Formula	Space group	System	Functional	Remark	Result
C17H50Br	P1	-	r²SCAN+rVV10	-	density 0.92 g/cm³; energy above competing phases 42 meV/atom; cohesive energy 3.86 eV/atom; states at Fermi level 0.04 per eV per atom
HfIrGe	P63mc	(10-10) surface, 11.0 Å film	r²SCAN+SOC	doubtful: the cells may differ in a second way, such as a distortion that only some of them made, so their differences needn't come from the stated change	density of states within about 0.2 eV of the Fermi level 0.581 states/eV per atom
monoclinic Fe$_3$Al$_2$Si$_3$O$_{12}$	Cc, No. 9	-	r²SCAN+U	-	elastic constant (C44) 95.0 GPa; elastic constant (C55) 98.7 GPa; elastic constant (C66) 95.0 GPa; elastic constant (C15) -0.4 GPa; elastic constant (C25) 0.0 GPa; elastic constant (C35) -0.3 GPa
CuSn	P6/mmm	-	HSE03	-	lowest optical phonon at the zone centre (negative if imaginary) 34.59 cm⁻¹